{"formula": "Zn₂ZrSc₂", "sg": "P4/mbm, #127", "xc": "DFT (r2SCAN)", "unit cell volume (Z = 2) [Å³]": 199.3}
{"formula": "V₂NaKO₆", "sg": "C2/c, #15", "xc": "DFT (r2SCAN)", "unit cell volume [Å³]": 594.0, "number of formula units Z": 4}
{"formula": "RbCl", "sg": "Pm-3m", "xc": "PET-OMAD-S (machine-learned potential)", "unit cell volume (Z = 1) [Å³]": 58.71}
{"formula": "InB₂N₃", "sg": "Cm, #8", "xc": "PET-MAD-S 1.6 (machine-learned potential)", "unit cell volume [Å³]": 128.7, "number of formula units Z": 2}
{"formula": "In₂CdSiAsP₃", "sg": "Cm, #8", "xc": "r2SCAN+rVV10", "unit cell volume [Å³]": 381.4, "number of atoms in the cell": 16}
{"formula": "SnCuAg₂", "sg": "P3m1, #156", "xc": "DFT-PBEsol", "unit cell volume (Z = 1) [Å³]": 69.99}
{"formula": "Sn₂CO", "sg": "R-3m, #166", "xc": "DFT-PBE", "unit cell volume (hexagonal axes, 12 atoms) [Å³]": 186.4}
{"formula": "InCdF₅", "sg": "C2/c, #15", "xc": "DFT (r2SCAN)", "unit cell volume [Å³]": 439.9, "number of atoms in the cell": 28, "volume per atom [Å³]": 15.71}
{"formula": "Fe₄Cs₃O₈", "sg": "P-4, #81", "xc": "r2SCAN+U", "unit cell volume [Å³]": 286.9, "number of formula units Z": 1}
{"formula": "Zn₃HgS₂Se₂", "sg": "R3m, #160", "xc": "Stillinger-Weber (force field)", "unit cell volume (hexagonal axes) [Å³]": 538.8, "number of atoms in the cell": 24, "volume per atom [Å³]": 22.45}
{"formula": "rock-salt SnTe", "xc": "DFT-PBE", "unit cell volume (Z = 4) [Å³]": 263.3}
{"formula": "beta-FeB", "sg": "Pnma", "xc": "MACE-MPA-0 (a learned potential that was trained on PBE), at its own relaxed structure and not DFT's", "unit cell volume [Å³]": 62.48, "number of atoms in the cell": 8}
{"formula": "PbBr₂", "sg": "Cmce, #64", "xc": "r2SCAN+rVV10", "unit cell volume [Å³]": 432.5, "number of atoms in the cell": 12, "volume per atom [Å³]": 36.04}
{"formula": "SnHg4Se5", "sg": "I-4", "xc": "r2SCAN+SOC", "unit cell volume [Å³]": 615.2, "number of formula units Z": 2}
{"formula": "NbAs₂", "sg": "I4/mmm, #139", "xc": "PBE+D3(BJ)", "unit cell volume (6 atoms) [Å³]": 97.37, "volume per atom [Å³]": 16.23}
{"formula": "Cu3Ti-type SnCu₃", "xc": "r2SCAN+rVV10", "unit cell volume [Å³]": 110.6, "number of atoms in the cell": 8}
{"formula": "Pd₄Si₃Ge", "sg": "Pm, #6", "xc": "DFT-PBEsol", "unit cell volume [Å³]": 118.8, "number of formula units Z": 1, "volume per atom [Å³]": 14.85}
{"formula": "SrHg", "sg": "Cmcm", "xc": "MACE-MPA-0 (machine-learned potential)", "unit cell volume (8 atoms) [Å³]": 276.7}
{"formula": "Hg₂Ce", "sg": "P6/mmm, #191", "xc": "DFT-PBE", "unit cell volume (3 atoms) [Å³]": 76.35}
{"formula": "ZrDyNS₂", "sg": "C2/m, #12", "xc": "DFT (r2SCAN)", "unit cell volume (Z = 12) [Å³]": 1172}
{"formula": "brownmillerite In₂Ba₂O₅", "xc": "DFT (r2SCAN)", "unit cell volume [Å³]": 613.4, "number of atoms in the cell": 36}
{"formula": "CuPdSc₂", "sg": "P4/mmm, #123", "xc": "DFT (r2SCAN)", "unit cell volume (4 atoms) [Å³]": 70.04}
{"formula": "CuThSe", "sg": "P4/nmm", "xc": "DFT (r2SCAN)", "unit cell volume (Z = 2) [Å³]": 137.5, "volume per atom [Å³]": 22.92}
{"formula": "AuSbO4", "sg": "I-4", "xc": "DFT-PBEsol", "unit cell volume [Å³]": 181.8, "number of formula units Z": 2}